First-principles data

1. V<sub>2</sub>O<sub>3</sub>(OH)<sub>2</sub> (space group C2/m, monoclinic): HSE06 hybrid DFT theoretical E<sub>g</sub> (1L) 2.34 eV
2. SnVI<sub>4</sub> (space group C2/m, monoclinic): r2SCAN+U+rVV10 theoretical E<sub>g</sub> (1L) 2.33 eV, theoretical monolayer minimum same-spin direct bandgap 2.40 eV, theoretical monolayer bandgap with SOC 2.24 eV
3. P (space group Pmna, orthorhombic): HSE06 hybrid DFT theoretical E<sub>g</sub> (1L) 1.53 eV